{"formula": "Al2SrTe2Se2", "sg": "Pnc2", "xc": "PBEsol", "effective mass of electrons [m0]": 0.38}